Calculated properties

When CsYMo2O8 (P2/c) is calculated with r2SCAN, the energy separation between the two highest valence bands is 0.00 eV.

When V3NiRu2 (Cmmm) is calculated with r2SCAN, the nearest-neighbour bond length d(V–Ni) is 2.37 angstrom and the nearest-neighbour bond length d(V–Ru) is 2.52 angstrom.